Simulation summary

compound & space group & method & average atomic basin volume of potassium from Bader analysis [Å³] & average atomic basin volume of copper from Bader analysis [Å³] & average atomic basin volume of vanadium from Bader analysis [Å³] & average atomic basin volume of chlorine from Bader analysis [Å³] \\
\hline
monoclinic K2CuVCl6 & C2 & r²SCAN+U+rVV10 & 20.9 & 12.9 & 9.5 & 28.1 \\